Computed values

At the PW91 level, face-centered cubic copper shows a unit cell volume of 47.19 Å³ and a number of atoms in the cell of 4.
At the DFT-PBEsol level, In2LiRh (space group Fm-3m) shows a cell volume of 265.4 Å³ and a number of formula units Z of 4.
At the DFT-r2SCAN level, CoNa5O4 (space group C2) shows a volume of the unit cell (Z = 4) of 541.2 Å³ and a volume per atom of 13.53 Å³.
According to DFT-PBEsol, AlMoW6 (space group C2/m) has a volume of the unit cell (Z = 2) of 247.8 Å³.
According to DFT-r2SCAN, Ba2Li6In (space group P-3m1) has a conventional cell volume (9 atoms) of 261.3 Å³ and a volume per atom of 29.03 Å³.
According to DFT-r2SCAN, Hf6N6S2Te (space group P-31m) has a unit cell volume of 225.2 Å³ and a number of atoms in the cell of 15.
At the r2SCAN-L level, Lu2ZnSb (space group Amm2) shows a unit cell volume (8 atoms) of 188.7 Å³ and a volume per atom of 23.59 Å³.
According to RPBE, chalcopyrite silver indium sulfide (space group I-42d) has a conventional cell volume (Z = 4) of 422.2 Å³.
According to r2SCAN+D4, cadmium diarsenide (space group Pna2_1) has a unit cell volume (12 atoms) of 325.3 Å³.
According to PET-OMat-S (machine-learned potential), Ge4MoW (space group P4/mmm) has a unit cell volume (6 atoms) of 92.46 Å³.
According to DFT-PBEsol, CdSrSc4O8 (space group P-31m) has a cell volume V (Z = 1) of 226.0 Å³.
According to GFN1-xTB (tight binding), C7Si5 (space group Cm) has a unit-cell volume (Z = 2) of 247.4 Å³.
At the DFT-r2SCAN level, Co3Fe2Ga (space group P2/m) shows a cell volume V (Z = 1) of 68.75 Å³.
According to DFT-PBEsol, AgAu2Co3Sb6 (space group R-3) has a unit cell volume (hexagonal axes) of 698.3 Å³, a number of atoms in the cell of 36 and a volume per atom of 19.40 Å³.
At the PET-OMat-S (machine-learned potential) level, cristobalite-type boron arsenate shows a cell volume (12 atoms) of 144.4 Å³.
According to DFT-r2SCAN, molybdenum phosphide (space group P6_3/mmc) has a cell volume V of 57.79 Å³ and a number of atoms in the cell of 4.
According to r2SCAN+U, Fe3Ga3O8 (space group C2/m) has a volume of the conventional unit cell (28 atoms) of 294.6 Å³ and a volume per atom of 10.52 Å³.
At the HSEsol+SOC level, AgGa3 (space group P4/mmm) shows a unit-cell volume (Z = 1) of 68.08 Å³.
According to MS1, AgAs2Ca2Cu (space group P-6m2) has a unit-cell volume of 128.9 Å³ and a number of formula units Z of 1.
According to GFN1-xTB (tight binding), Pb3SnTe4 (space group P4/mmm) has a volume of the unit cell of 231.4 Å³ and a number of atoms in the cell of 8.
At the MACE-MPA-0 (machine-learned potential) level, Al2CoRh (space group Imm2) shows a unit cell volume (Z = 6) of 303.4 Å³.
At the DFT-PBEsol level, PdIn4 (space group I41/a) shows a unit cell volume (Z = 4) of 452.7 Å³.
According to DFT-r2SCAN, DyO4Pa (space group I4_1/a) has a cell volume of 1549 Å³ and a number of formula units Z of 20.
At the PET-OMat-S (machine-learned potential) level, bcc tantalum shows a volume of the unit cell of 36.50 Å³, a number of atoms in the cell of 2 and a volume per atom of 18.25 Å³.
At the r2SCAN+rVV10 level, Ce2LiOs (space group Fm-3m) shows a unit cell volume (16 atoms) of 340.8 Å³ and a volume per atom of 21.30 Å³.
According to DFT-r2SCAN, O48Pr4Ra9W11 (space group P-4) has a unit cell volume of 1219 Å³, a number of formula units Z of 1 and a volume per atom of 16.93 Å³.
According to PET-OMat-S (machine-learned potential), AlGaSb2 (space group P-4m2) has a volume of the conventional unit cell of 120.5 Å³ and a number of atoms in the cell of 4.
At the DFT-PBE level, TaP (space group P-6m2) shows a cell volume (2 atoms) of 31.86 Å³ and a volume per atom of 15.93 Å³.
According to DFT-PBEsol, V2Ni (space group I4/mmm) has a conventional cell volume (6 atoms) of 73.22 Å³.
At the DFT-PBEsol level, NiAs-type PtSn (space group P63/mmc) shows a unit cell volume (4 atoms) of 80.12 Å³.
At the HSEsol level, Al2SiTe (space group I-42d) shows a unit cell volume of 414.1 Å³ and a number of formula units Z of 4.
According to SevenNet-l3i5 (machine-learned potential), tetragonal GeS2 (space group I-42d) has a conventional cell volume of 304.0 Å³, a number of formula units Z of 4 and a volume per atom of 25.33 Å³.